First-principles data

Q: What does r2SCAN give for Sc₅ZrIn₃ in P6₃/mcm, no. 193?
A: The volume is 22.9 Å³/atom.

Task: estimate the rVV10 result for Ca2Pd3In in R-3m.
Answer: volume 21.1 Å³/atom

Q: What does PET-MAD-S 1.6+D3(BJ) (machine-learned potential) give for SrMgS₂O₈ in R3̄, no. 148?
A: The volume is 11.5 Å³/atom.

Q: What does Hartree-Fock give for Ca₂SrWO₆ in C2/m, no. 12?
A: The volume is 14.4 Å³/atom.

Q: What does r2SCAN give for ScAl in Pbam?
A: The volume is 19.4 Å³/atom.

Task: estimate the MS1 result for LiInTe2 in P-3m1 (+0.75% uniaxial strain along [11-20]).
Answer: volume 27.1 Å³/atom

Task: estimate the r2SCAN result for Sr₃Pd₂Pt₇ in R3̄m, no. 166.
Answer: volume 19.2 Å³/atom

Task: estimate the CHGNet 0.3.0 (machine-learned potential) result for NaRhF₆ in R3̄, no. 148.
Answer: volume 15.1 Å³/atom

Task: estimate the r2SCAN result for SrTa₂Si₄O₁₄ in Cmm2, no. 35.
Answer: volume 14.4 Å³/atom

Task: estimate the PBEsol result for CsKWO₂F₄ in Cm, no. 8 (+3% equibiaxial strain in (001)) (remark: doubtful: two programs disagree under PBEsol).
Answer: volume 19.1 Å³/atom

Q: What does r2SCAN give for Cu₄Zn₂Sn₂Se₇S in P1, no. 1?
A: The volume is 22.7 Å³/atom.

Task: estimate the r2SCAN result for Ca₂TeF₂ in I4/mmm, no. 139.
Answer: volume 19.5 Å³/atom

Q: What does r2SCAN+rVV10 give for LaY₂Bi₃ in Immm, no. 71?
A: The volume is 32.9 Å³/atom.

Q: What does r2SCAN give for MgHfN2 in R-3m?
A: The volume is 11.2 Å³/atom.

Task: estimate the r2SCAN+rVV10 result for K₂PbInBr₅ in Cmc2₁, no. 36.
Answer: volume 37.8 Å³/atom

Q: What does r2SCAN give for Hg₄SrBi₂ in R3̄m, no. 166?
A: The volume is 30.2 Å³/atom.

Task: estimate the Tersoff (force field) result for GeSi₇ in Cm, no. 8 (-0.8% equibiaxial strain in (010)).
Answer: volume 20.1 Å³/atom

Q: What does PBEsol give for CeZrIn₆ in P4/mmm, no. 123?
A: The volume is 23.1 Å³/atom.

Q: What does r2SCAN give for K₃PdRh₃O₈ in R3̄m, no. 166?
A: The volume is 13.3 Å³/atom.

Task: estimate the BEEF-vdW result for Ca3PbO5 in P-43m.
Answer: volume 17.1 Å³/atom

Q: What does HSE06 give for ScPt₅S in P4/mmm, no. 123?
A: The volume is 15.7 Å³/atom.

Q: What does HSE06 give for NaGaSnN₂ in P6₃mc, no. 186?
A: The volume is 14.4 Å³/atom.

Task: estimate the PBEsol result for InAl₄N₅ in R3̄m, no. 166 (-1.6% equibiaxial strain in (0001)).
Answer: volume 8.9 Å³/atom

Task: estimate the r2SCAN+rVV10 result for a randomly substituted solid solution of CdMgSe (75% Cd) in P6₃mc, no. 186.
Answer: volume 27.8 Å³/atom